Computed values

Calculations on YPtAl3 [I4mm] with r²SCAN yield a states at the Fermi level of 0.40 per eV per atom. With r²SCAN, we obtain for CrPd2Pt [P4/mmm] a states at the Fermi level of 1.22 per eV per atom. With r²SCAN, we obtain for Zr₂Ga₃ [No. 43] a states at the Fermi level of 0.46 per eV per atom. With r²SCAN, we obtain for WIr8 [I4/mmm] a states at the Fermi level of 0.66 per eV per atom. With r²SCAN, we obtain for LaRu₂RhB₂ [No. 65] a states at the Fermi level of 0.47 per eV per atom. Calculations on Sc₂NiIr₃Si₄ [No. 115] with r²SCAN yield a states at the Fermi level of 0.38 per eV per atom. Calculations on HfZrNiP [No. 11] with r²SCAN yield a states at the Fermi level of 0.64 per eV per atom. With r²SCAN, we obtain for CaMg₂Au₄ [No. 139] a states at the Fermi level of 0.27 per eV per atom.